1. SbN3 in R3: MACE-MPA-0 (machine-learned potential) elastic stiffness coefficient c44 25.89 GPa, Poisson's ratio (Voigt–Reuss–Hill average) 0.422, longitudinal wave velocity of the polycrystalline aggregate 4.579 km/s, polycrystalline transverse sound velocity 1.683 km/s, Debye temperature (elastic) 233.9 K
2. NbOIBr in C2: r²SCAN+rVV10 shifted to the HSE06 gap index of refraction for 589 nm light polarized perpendicular to the bc-plane 2.61, real part of the refractive index for E ∥ b at 589 nm 2.75, refractive index at 589 nm for light polarized along c 3.59
3. tetragonal Sr4As2O(001) covered by rock-salt NaH(100), coincidence cell 2: r²SCAN+rVV10 with HSE06 band edges VBO (NaH − Sr4As2O) -2.11 eV, CBO (NaH − Sr4As2O) 1.04 eV
4. Cu5Al25TeS39 in P1: DFT-HSE06 computed Eg^dir 2.75 eV, bandgap calculated with spin–orbit coupling (SOC) 2.70 eV